Calculated properties

When cubic NaSrIrH6 (F-43m, no. 216) is calculated with DFT-r2SCAN, the energy above the convex hull is 0.0 meV atom⁻¹, the cohesive energy per atom is 3.32 eV/atom, the density is 4.96 g/cc and the ΔEf with SOC is -0.650 eV/atom.
We ran DFT-r2SCAN on orthorhombic copper germanate and found that its energy above the convex hull is 36 meV atom⁻¹, its cohesive energy per atom is 4.62 eV/atom and its density is 5.03 g/cc. In the lab, it shows a density of 5.11 g/cm³.
When AcBiPa2O8 (Pmmm) is calculated with DFT-r2SCAN, the energy above the convex hull is 47 meV atom⁻¹, the cohesive energy per atom is 6.79 eV/atom, the density is 9.99 g/cc and the ΔEf with SOC is -3.314 eV/atom.
We ran DFT-r2SCAN on orthorhombic InTa2F11 (Ibam, no. 72) and found that its energy above the convex hull is 45 meV atom⁻¹, its cohesive energy per atom is 5.23 eV/atom, its density is 4.47 g/cc and its ΔEf with SOC is -3.226 eV/atom.
We ran DFT-r2SCAN on trigonal RbKRuF6 (P312, no. 149) and found that its energy above the convex hull is 55 meV atom⁻¹, its cohesive energy per atom is 4.01 eV/atom and its density is 3.11 g/cc.
We ran DFT-r2SCAN on orthorhombic LiEu3SiO4Cl3 (Pmna, no. 53) and found that its energy above the convex hull is 1 meV atom⁻¹, its cohesive energy per atom is 5.27 eV/atom and its density is 4.95 g/cc.
When monoclinic potassium dithioferrate (C2/c, no. 15) is calculated with DFT-r2SCAN, the energy above the convex hull is 0.0 meV atom⁻¹, the cohesive energy per atom is 3.90 eV/atom and the density is 2.64 g/cc. When it is measured, the density is 2.56 g/cm³.
We ran r2SCAN+rVV10 on monoclinic C4H12N2S2Zn (C2/c, no. 15) and found that its energy above the convex hull is 107 meV atom⁻¹, its cohesive energy per atom is 3.88 eV/atom and its density is 1.77 g/cc.